Simulation summary

At the PBEsol level, rhombohedral SrBi₂TiO₆ [R3, No. 146] shows a conventional cell volume (hexagonal axes) of 440.4 Å³ and a number of formula units Z of 3. According to PBEsol, rutile germanium(IV) oxide [P4₂/mnm, No. 136] has a volume of the unit cell (6 atoms) of 56.64 Å³. According to r²SCAN, orthorhombic UIrGe₂ [Immm, No. 71] has a cell volume V of 616.6 Å³ and a number of formula units Z of 8. According to MACE-MPA-0 (machine-learned potential), triclinic Hg₄Zn₄Se₃S₅ [P1, No. 1] has a unit cell volume of 394.5 Å³ and a number of formula units Z of 1. At the HSE06 level, K2UO4 [I4/mmm] shows a cell volume V (14 atoms) of 248.6 Å³. At the r2SCAN+rVV10 level, monoclinic Cu₂Zn₂Al₄Te₉ [C2, No. 5] shows a conventional cell volume (Z = 2) of 972.4 Å³. According to r2SCAN+rVV10, cubic CaCuBi [F-43m, No. 216] has a conventional cell volume of 288.1 Å³ and a number of formula units Z of 4. According to MACE-MPA-0 (machine-learned potential), tetragonal BaZnGa [P4/nmm, No. 129] has a conventional cell volume of 170.8 Å³ and a number of formula units Z of 2. At the PET-OMAD-S (machine-learned potential) level, tetragonal SrZn₂GaGe [I4mm, No. 107] shows a unit cell volume of 195.5 Å³ and a number of formula units Z of 2. According to r²SCAN, orthorhombic Rb₂YbBeI₆ [Cmc2₁, No. 36] has a unit cell volume (Z = 4) of 1768 Å³. At the r²SCAN level, cubic SrPbFeNbO₆ [F-43m, No. 216] (remark: not the ground state) shows a volume of the unit cell (40 atoms) of 507.6 Å³. According to PET-OMat-S (machine-learned potential), cubic Cs₂PdF₆ [Fm-3m, No. 225] has a conventional cell volume (Z = 4) of 783.6 Å³ and a volume per atom of 21.77 Å³. At the PBE level, tetragonal MgBeF₄ [I-4, No. 82] shows a cell volume V of 244.0 Å³ and a number of formula units Z of 2. According to r2SCAN+rVV10, CsAg2AuTe2 [C2/m] has a unit cell volume (Z = 4) of 712.3 Å³. According to MACE-MPA-0 (machine-learned potential), hcp zinc metal [P6₃/mmc, No. 194] has a unit-cell volume of 30.37 Å³, a number of atoms in the cell of 2 and a volume per atom of 15.18 Å³. According to r2SCAN-L, cubic CuPt₃Cd₈ [Pm-3m, No. 221] has a cell volume V of 263.2 Å³, a number of formula units Z of 1 and a volume per atom of 21.93 Å³. At the r²SCAN level, cubic Ba₂HfRuO₆ [Fm-3m, No. 225] shows a volume of the unit cell of 545.6 Å³ and a number of atoms in the cell of 40. According to r2SCAN+U, rhombohedral MgMoF₆ [R-3, No. 148] has a unit cell volume (hexagonal axes) of 318.5 Å³ and a number of formula units Z of 3. At the HISS level, monoclinic ScBi₃As₄O₁₆ [P2, No. 3] shows a volume of the unit cell (Z = 1) of 295.7 Å³. According to r²SCAN, tetragonal silicon(IV) oxide [I-42d, No. 122] has a conventional cell volume of 178.9 Å³, a number of formula units Z of 4 and a volume per atom of 14.91 Å³. At the PBEsol level, tetragonal Tl₂BaPtO₄ [I-4m2, No. 119] shows a unit cell volume of 274.8 Å³, a number of atoms in the cell of 16 and a volume per atom of 17.18 Å³. At the r2SCAN+U level, orthorhombic AlV₂O₄ [P2₁2₁2₁, No. 19] shows a unit-cell volume (Z = 4) of 295.7 Å³ and a volume per atom of 10.56 Å³. At the r²SCAN level, tetragonal UPS [P4/nmm, No. 129] shows a volume of the conventional unit cell (6 atoms) of 120.1 Å³. At the PBE+D3(BJ) level, chalcopyrite copper thiogallate shows a conventional cell volume (16 atoms) of 300.1 Å³. According to HSE06, rhombohedral Ga₅As₄Sb [R3m, No. 160] has a conventional cell volume (hexagonal axes) of 723.0 Å³ and a number of atoms in the cell of 30. According to r²SCAN, rhombohedral ScTi₄S₈ [R-3m, No. 166] has a unit cell volume (hexagonal axes) of 738.7 Å³, a number of atoms in the cell of 39 and a volume per atom of 18.94 Å³. At the r²SCAN level, cubic Sc₄O [Pm-3m, No. 221] shows a cell volume V (Z = 1) of 95.35 Å³ and a volume per atom of 19.07 Å³. At the PET-OMAD-S+D3(BJ) (machine-learned potential) level, trigonal CdZn₂Se₂Te [P3m1, No. 156] shows a unit cell volume of 151.3 Å³ and a number of formula units Z of 1. According to r²SCAN, monoclinic MoRuGe₄ [P2₁/m, No. 11] has a unit-cell volume (Z = 2) of 186.3 Å³ and a volume per atom of 15.52 Å³. At the r²SCAN level, NaNbO3 [P63/mmc] shows a unit-cell volume (20 atoms) of 273.8 Å³. According to TM, NaCl-type thulium monoantimonide has a volume of the unit cell of 231.6 Å³ and a number of formula units Z of 4. At the r2SCAN+rVV10 level, Cs2SiS3 [C2/m] shows a volume of the unit cell of 779.5 Å³ and a number of atoms in the cell of 24.